When V<sub>2</sub>O<sub>3</sub>(SeO<sub>4</sub>)<sub>2</sub> in C2/c is calculated with r²SCAN, the conduction-band effective mass at 6° from the a axis is 1.2 m_e, the b-axis electron effective mass is 5.5 m_e and the effective mass of electrons at an angle of 6° to the normal of the ab plane is 8.0 m_e. When C<sub>15</sub>H<sub>17</sub>ClO in P2<sub>1</sub> is calculated with r2SCAN+rVV10, the m<sub>e</sub>* at 17° from [10−1] is 2.9 m_e, the b-axis electron effective mass is 13 m_e and the m<sub>e</sub>* at 7° from [101] is 14 m_e. We ran r2SCAN+rVV10 on Cs<sub>2</sub>YNpS<sub>4</sub> in P2/m and found that its conduction-band effective mass at 9° from the a axis is 0.46 m_e, its b-axis electron effective mass is 0.48 m_e and its effective mass of electrons at an angle of 9° to the normal of the ab plane is 0.62 m_e. We ran r²SCAN on wollastonite-type CaGeO<sub>3</sub> and found that its effective mass of electrons at an angle of 10° to the normal of the ab plane is 0.46 m_e, its electron mass in a direction 5° away from the perpendicular to the b–c plane is 0.47 m_e and its electron effective mass m<sub>e</sub>* (5° off the b-axis) is 0.48 m_e.